First-principles data

DFT-r2SCAN predicts that PbFCl-type NdSF has a distance to the next valence band of 0.00 eV.
r²SCAN shifted to the HSE06 gap gives Ra2NpAmO6 (Fm-3m, no. 225) a direct absorption at 589 nm of 0.00 per μm and an efficiency of an ideal solar cell 0.5 μm thick by direct absorption of 9.6 %.
rVV10 gives 1T-ZrTe2 (+2% uniaxial strain along [11-20]) a lowest optical phonon at the zone centre (negative if imaginary) of 96.53 cm⁻¹.
r²SCAN with HSE06 band edges gives Li at the Be position in CdBeS2 (Pna21, no. 33) a transition level above valence band (0/-1) of 0.66 eV and a transition level below conduction band (0/-1) of 2.93 eV.
DFT-r2SCAN gives sodalite-type Li4Be3(AsO4)3Cl a formation energy of -2.15 eV per atom.
SOGGA gives ScTiHf2Pd12 (I4/mmm, no. 139) a volume of 15.0 Å³ per atom.
r²SCAN+rVV10 predicts that ordered YTe0.8Se0.2 (I4/mmm, no. 139) has a bulk modulus of 66 GPa.
r²SCAN+rVV10 gives Cs4Ce3USe8 (R-3m, no. 166) a volume of 34.8 Å³ per atom.
DFT-r2SCAN predicts that the (310) surface of Ti3ON3 (I-43m) has a work function of 3.77 eV.
DFT-r2SCAN predicts that Sr2YGeS5 (Cmc21, no. 36) has a mean Bader basin volume (Sr) of 19.2 Å³, a mean Bader basin volume (Y) of 14.8 Å³, a mean Bader basin volume (Ge) of 14.8 Å³ and a mean Bader basin volume (S) of 30.6 Å³.
DFT-r2SCAN predicts that PrRu2B2 (Fddd, no. 70) has a bulk modulus of 183 GPa.
DFT (LDA) gives B2 NiAl (Pm-3m) (+4.5% shear strain between [110] and [001]) a lowest optical phonon at the zone centre (negative if imaginary) of 277.9 cm⁻¹.